Simulation summary

Ti$_{3}$Mo (Immm) was studied in r2SCAN, where its cell volume equals 133.0 Å³ and its number of formula units Z equals 2.
NpIr$_{2}$Si$_{2}$ (I4/mmm) was studied in PBE, where its cell volume V (Z = 2) equals 166.9 Å³ and its volume per atom equals 16.69 Å³.